First-principles data

DFT-r2SCAN predicts that LaAg4Si2 (space group Cmmm, No. 65) has a shear modulus of 42 GPa and a Young's modulus of 109 GPa.

r2SCAN+U predicts that Cs8Fe2O7 (space group P21/c, No. 14) has a shear modulus of 12.4 GPa, a Young's modulus of 32.8 GPa, a Poisson ratio of 0.33, a density of 5.09 g/cm³, a hydrostatic bulk modulus of 31.1 GPa and a universal anisotropy index of 0.73.

DFT-r2SCAN gives CuHg2BS4 (space group I-4, No. 82) a shear modulus of 29.7 GPa, a Young's modulus of 79.4 GPa, a Poisson ratio of 0.34, a density of 6.52 g/cm³, a hydrostatic bulk modulus of 80.5 GPa and a universal anisotropy index of 0.67.

DFT-r2SCAN gives Hf4BN3 (space group C2/m, No. 12) a shear modulus of 179 GPa and a Young's modulus of 433 GPa.

DFT-r2SCAN predicts that AgCuRuO4 (space group Imma) has a shear modulus of 29.0 GPa, a Young's modulus of 81.0 GPa, a Poisson ratio of 0.40, a density of 6.60 g/cm³, a hydrostatic bulk modulus of 127 GPa and a universal anisotropy index of 3.3.

r2SCAN+U predicts that Mg3V2O5 (space group Immm, No. 71) has a shear modulus of 123 GPa and a Young's modulus of 298 GPa.

DFT-r2SCAN predicts that SrIr3Ge2 (space group P6/mmm, No. 191) has a shear modulus of 94.2 GPa, a Young's modulus of 239 GPa, a Poisson ratio of 0.27, a density of 12.6 g/cm³, a hydrostatic bulk modulus of 172 GPa and a universal anisotropy index of 0.07.

DFT-r2SCAN gives Sr2Mg6Sn3 (space group P-62m, No. 189) a shear modulus of 25.3 GPa, a Young's modulus of 62.1 GPa, a Poisson ratio of 0.23, a density of 3.63 g/cm³, a hydrostatic bulk modulus of 37.9 GPa and a universal anisotropy index of 0.16.

DFT-r2SCAN gives Ca2Ru2Al (space group Immm, No. 71) a shear modulus of 38.0 GPa, a Young's modulus of 99.4 GPa, a Poisson ratio of 0.31, a density of 4.92 g/cm³, a hydrostatic bulk modulus of 79.7 GPa and a universal anisotropy index of 0.47.

r2SCAN+rVV10 predicts that Bi2GeTe4 (space group R-3m, No. 166) has a shear modulus of 22.1 GPa, a Young's modulus of 54.1 GPa, a Poisson ratio of 0.22, a density of 7.31 g/cm³, a hydrostatic bulk modulus of 30.5 GPa and a universal anisotropy index of 1.5. Experiment gives Bi2GeTe4 (R-3m) a density of 7.512 g/cm³ (trigonal, X-ray density).

DFT-r2SCAN predicts that HfPd4Au4 (space group I4/mmm, No. 139) has a shear modulus of 52.6 GPa, a Young's modulus of 143 GPa, a Poisson ratio of 0.36, a density of 15.6 g/cm³, a hydrostatic bulk modulus of 168 GPa and a universal anisotropy index of 0.60.

DFT-r2SCAN gives Mg2HfTiRh4 (space group P4/mmm) a shear modulus of 83.9 GPa, a Young's modulus of 217 GPa, a Poisson ratio of 0.29, a density of 9.40 g/cm³, a hydrostatic bulk modulus of 175 GPa and a universal anisotropy index of 0.01.

DFT-r2SCAN predicts that K2ZnP4O12 (space group Cc, No. 9) has a shear modulus of 24.9 GPa, a Young's modulus of 62.2 GPa, a Poisson ratio of 0.25, a density of 2.94 g/cm³, a hydrostatic bulk modulus of 39.4 GPa and a universal anisotropy index of 0.45.

DFT-r2SCAN predicts that HfRe2 (space group P63/mmc) has a shear modulus of 81.4 GPa, a Young's modulus of 222 GPa, a Poisson ratio of 0.37, a density of 17.8 g/cm³, a hydrostatic bulk modulus of 276 GPa and a universal anisotropy index of 0.15.

DFT-PBEsol gives Co3Pd4 (space group R-3m, No. 166) a shear modulus of 79 GPa and a Young's modulus of 212 GPa.

r2SCAN+U predicts that CoFe2V3(PO4)6 (space group P1, No. 1) has a shear modulus of 43.3 GPa, a Young's modulus of 118 GPa, a Poisson ratio of 0.36, a density of 3.44 g/cm³, a hydrostatic bulk modulus of 137 GPa and a universal anisotropy index of 1.1.

r2SCAN+rVV10 gives Ag2CdSnSeS3 (space group Pc, No. 7) a shear modulus of 12 GPa and a Young's modulus of 34 GPa.

r2SCAN+rVV10 predicts that Sb4O5Cl2 (space group P21/c, No. 14) has a shear modulus of 18.4 GPa, a Young's modulus of 47.6 GPa, a Poisson ratio of 0.29, a density of 4.98 g/cm³, a hydrostatic bulk modulus of 36.0 GPa and a universal anisotropy index of 2.0. As measured, Sb4O5Cl2 (P21/c) has a density of 5.01 g/cm³.

r2SCAN+rVV10 gives Ba3In2As4 (space group Pnnm, No. 58) a shear modulus of 23.5 GPa, a Young's modulus of 58.9 GPa, a Poisson ratio of 0.25, a density of 5.39 g/cm³, a hydrostatic bulk modulus of 36.9 GPa and a universal anisotropy index of 1.1.

r2SCAN+rVV10 gives Ta2NbTe6 (space group C2/m) a shear modulus of 26.4 GPa, a Young's modulus of 65.1 GPa, a Poisson ratio of 0.23, a density of 8.42 g/cm³, a hydrostatic bulk modulus of 36.0 GPa and a universal anisotropy index of 2.1.

DFT-r2SCAN predicts that Mg8NiSn2 (space group Immm, No. 71) has a shear modulus of 23.2 GPa, a Young's modulus of 60.0 GPa, a Poisson ratio of 0.30, a density of 3.51 g/cm³, a hydrostatic bulk modulus of 48.6 GPa and a universal anisotropy index of 0.38.

DFT-r2SCAN predicts that LaY5Ag6 (space group Cmmm, No. 65) has a shear modulus of 27.4 GPa, a Young's modulus of 72.6 GPa, a Poisson ratio of 0.32, a density of 6.95 g/cm³, a hydrostatic bulk modulus of 68.7 GPa and a universal anisotropy index of 0.09.

DFT-r2SCAN gives CaTeO3 (space group P21) a shear modulus of 20.2 GPa, a Young's modulus of 49.3 GPa, a Poisson ratio of 0.22, a density of 4.17 g/cm³, a hydrostatic bulk modulus of 25.0 GPa and a universal anisotropy index of 1.5.

DFT-r2SCAN predicts that La4Rh3Pt (space group Pmm2, No. 25) has a shear modulus of 20.5 GPa, a Young's modulus of 56.7 GPa, a Poisson ratio of 0.39, a density of 9.15 g/cm³, a hydrostatic bulk modulus of 82.1 GPa and a universal anisotropy index of 0.80.

r2SCAN+rVV10 predicts that Hg2GeTe4 (space group I-4, No. 82) has a shear modulus of 16 GPa and a Young's modulus of 42 GPa.

DFT-r2SCAN predicts that silicon(IV) sulfide (SiS2) (space group Pna21, No. 33) has a shear modulus of 23.8 GPa, a Young's modulus of 56.1 GPa, a Poisson ratio of 0.18, a density of 2.30 g/cm³, a hydrostatic bulk modulus of 27.9 GPa and a universal anisotropy index of 1.5. Experimentally, SiS2 (orthorhombic, Ibam) has a density of 2.04 g/cm³.

DFT-r2SCAN gives Sc4Ru3Al (space group R-3m, No. 166) a shear modulus of 51.9 GPa, a Young's modulus of 138 GPa, a Poisson ratio of 0.33, a density of 6.26 g/cm³, a hydrostatic bulk modulus of 133 GPa and a universal anisotropy index of 0.27.

DFT-r2SCAN predicts that Tc3Ni (space group P63/mmc, No. 194) has a shear modulus of 162 GPa and a Young's modulus of 414 GPa.

r2SCAN+rVV10 gives C10H8O3 (space group P-1, No. 2) a shear modulus of 5.6 GPa, a Young's modulus of 14.8 GPa, a Poisson ratio of 0.33, a density of 1.56 g/cm³, a hydrostatic bulk modulus of 13.6 GPa and a universal anisotropy index of 3.1.

r2SCAN+U gives Rb2FeF4 (space group I4/mmm, No. 139) a shear modulus of 18.1 GPa, a Young's modulus of 47.7 GPa, a Poisson ratio of 0.32, a density of 4.13 g/cm³, a hydrostatic bulk modulus of 43.1 GPa and a universal anisotropy index of 1.0.

DFT-r2SCAN gives Ti3Ta3C5 (space group Cm) a shear modulus of 167 GPa and a Young's modulus of 407 GPa.

DFT-r2SCAN gives Zr3Rh2CuAl3 (space group P-62m, No. 189) a shear modulus of 67.3 GPa, a Young's modulus of 176 GPa, a Poisson ratio of 0.31, a density of 6.79 g/cm³, a hydrostatic bulk modulus of 150 GPa and a universal anisotropy index of 1.0.